First-principles data

| formula | space group | functional | result |
|---|---|---|---|
| MgBe₂Se₃ | Cc, monoclinic | r2SCAN meta-GGA | S_vib(50 K) 13.2 J/(mol K); S_vib(100 K) 45.0 J/(mol K); S_vib(200 K) 105.0 J/(mol K); S_vib(298 K) 151.8 J/(mol K); S_vib(600 K) 247.2 J/(mol K); S_vib(1000 K) 321.6 J/(mol K) |
| FeAuSb₄ | P2/m, monoclinic | PBEsol+DMFT | linear specific heat coefficient γ 10.590 mJ/(mol K²) |
| Sr₈PtAu₂ | C2/m, monoclinic | r2SCAN meta-GGA | ΔE_hull 20 meV per atom; crystal binding energy relative to isolated atoms 2.96 eV per atom; density of states at the Fermi level 0.67 per eV per atom; band-structure Sommerfeld coefficient γ_band 17.3 mJ/(mol K²); density ρ 4.64 g/cc; ΔH_f (incl. SOC) -0.506 eV per atom |
| DyCo₃B₂ | P6/mmm, hexagonal | r2SCAN meta-GGA | ΔE_hull 20 meV per atom; density of states at the Fermi level 0.32 per eV per atom; band-structure Sommerfeld coefficient γ_band 4.56 mJ/(mol K²); density ρ 9.34 g/cc; total magnetization excluding 4f moments 0.00 μB per formula unit |